Calculated properties

## CoBiC3O3 [I41/amd], Pd_Co
the study of a defect (r2SCAN+rVV10, against HSE06's band edges) results
E_form (mid-gap Fermi level, growth conditions favoring the defect): 2.70 eV

## Mn2Rh5AlB2 [P4/mbm]
r²SCAN results
DOS at E_F: 0.28 per eV per atom